Q: What does r2SCAN+rVV10 give for the (10$\bar{1}$1) surface plane of YI$_3$ [#148] (I termination above I and Y, from the bulk band edges)?
A: The surface ionization potential is 7.13 eV.

Q: What does HSE06 hybrid DFT give for the (11-20) surface of Pb4GeTe5 [R-3m] (8.9 Å film)?
A: The surface ionization potential is 5.00 eV.

Q: What does r2SCAN meta-GGA give for the (111) surface of Ti3TaO8 [P2] (ending in O over O and O, from the bulk band edges)?
A: The surface ionization potential is 4.53 eV.

Q: What does HSE06 hybrid DFT give for the (20$\bar{1}$) surface plane of alpha-CoV$_2$O$_6$ (O termination above V, from the bulk band edges)?
A: The surface ionization potential is 9.17 eV.

Task: estimate the r2SCAN+rVV10 result for the (101) surface plane of PbCl2-type BaBrCl (Br termination above Ba, from the bulk band edges).
Answer: surface ionization potential 7.22 eV

Q: What does HSE06 hybrid DFT give for the (001) surface plane of BaCr(PO$_4$)$_2$ [#12] (half a layer of Ba termination above O, from the bulk band edges)?
A: The surface ionization potential is 5.03 eV.

Task: estimate the HSE06 hybrid DFT result for the (110) surface of CuInTeS [Cc] (ending in Te over In, from the bulk band edges).
Answer: surface ionization potential 5.26 eV

Q: What does DFT-LDA give for the (11$\bar{2}$0) surface plane of Cd$_2$Zn$_3$STe$_4$ [#160] (6.5 Å thick film)?
A: The surface ionization potential is 5.57 eV.

Task: estimate the r2SCAN meta-GGA result for the (10$\bar{1}$1) surface plane of SrO [#194] (6.0 Å thick film).
Answer: surface ionization potential 4.62 eV

Task: estimate the HSE06 hybrid DFT result for the (10$\bar{4}$) surface plane of CaAlF$_5$ [#14] (2 F termination above CaAlF, from the bulk band edges).
Answer: surface ionization potential 9.88 eV

Q: What does r2SCAN meta-GGA give for the (10$\bar{1}$0) surface plane of Mg$_3$BN$_3$ [#194]?
A: The surface ionization potential is 3.78 eV.

Task: estimate the HSE06 hybrid DFT result for the ($\bar{1}$11) surface plane of Hg$_2$(H$_4$TeO$_6$)(H$_6$TeO$_6$)·2H$_2$O [#2] (H termination above H, O and H$_2$O$_2$, from the bulk band edges).
Answer: surface ionization potential 7.37 eV